Q: What does HSE06 give for Au2V (space group Cmcm) (-0.5% (001) biaxial strain)?
A: The density of states within about 0.4 eV of the Fermi level is 0.317 states/eV per atom and the largest spin moment on one atom is 2.400 μB.

Q: What does Stillinger-Weber (force field) give for ordered Cd0.4Zn0.6Te (space group I-4m2) (remark: without LO-TO splitting)?
A: The top optical phonon is 269 cm⁻¹.

Q: What does r2SCAN give for Zn4Au5Cu (space group P4/mmm)?
A: The mean interband ε2 from 800 to 2500 nm is 19.

Q: What does HSE06+D3 give for a 2D sheet of SnSe5 (space group C2/m) (2L)?
A: The cleavage energy is 0.24 J/m².